| Formula | Space group | Method | Result |
|---|---|---|---|
| RaSrN$_4$ | C2, no. 5 | r2SCAN | density of states at the Fermi energy including spin-orbit interaction 0.24 per eV per atom |
| Ba3Ti2TaO9 | P-3m1 | r²SCAN+U | density of states at the Fermi energy including spin-orbit interaction 0.14 per eV per atom |
| Zr$_5$Sn | P$\bar{6}$2m, no. 189 | r2SCAN | density of states at the Fermi energy including spin-orbit interaction 1.10 per eV per atom |
| Y$_3$SbP | Pnma, no. 62 | r²SCAN+rVV10 | density of states at the Fermi energy including spin-orbit interaction 0.55 per eV per atom |
| Hf$_3$Mn$_4$Si$_4$ | Immm, no. 71 | r2SCAN | density of states at the Fermi energy including spin-orbit interaction 0.40 per eV per atom; cohesive energy E$_c$ including the spin-orbit interaction 5.12 eV per atom |
| Pt3In | I4/mmm | r2SCAN | density of states at the Fermi energy including spin-orbit interaction 0.56 per eV per atom |
| AuPd₂Te₃ | No. 164 | r2SCAN | density of states at the Fermi energy including spin-orbit interaction 0.36 per eV per atom |
| Y$_3$Pt$_{12}$Zn | P4/mmm, no. 123 | r2SCAN | density of states at the Fermi energy including spin-orbit interaction 0.71 per eV per atom; cohesive energy E$_c$ including the spin-orbit interaction 5.56 eV per atom |
| La$_4$PtSi$_3$ | Pmm2, no. 25 | r2SCAN | density of states at the Fermi energy including spin-orbit interaction 0.61 per eV per atom; cohesive energy E$_c$ including the spin-orbit interaction 5.20 eV per atom |
| BaAuZnSn$_2$ | I$\bar{4}$m2, no. 119 | r2SCAN | density of states at the Fermi energy including spin-orbit interaction 0.34 per eV per atom |
| Fr$_2$PdP | Amm2, no. 38 | r²SCAN+rVV10 | density of states at the Fermi energy including spin-orbit interaction 0.38 per eV per atom |
| CoTaSe$_4$ | Pmn2$_1$, no. 31 | r²SCAN+rVV10 | density of states at the Fermi energy including spin-orbit interaction 0.12 per eV per atom |